Q: What does r²SCAN+U give for Ca2CuTeO6 (space group P-1) (temperature: 300)?
A: The share of the heat-carrying phonons' scattering that is by four-phonon collisions at 300 K by the Boltzmann equation in r2SCAN+U is 18.7 % and the free path beyond which half of the heat is carried at 300 K by the Boltzmann equation in r2SCAN+U is 21.6 nm.

Q: What does r²SCAN+U give for VOF (space group Pnma, #62) (temperature: 300)?
A: The share of the heat-carrying phonons' scattering that is by four-phonon collisions at 300 K by the Boltzmann equation in r2SCAN+U is 3.9 % and the free path beyond which half of the heat is carried at 300 K by the Boltzmann equation in r2SCAN+U is 39.9 nm.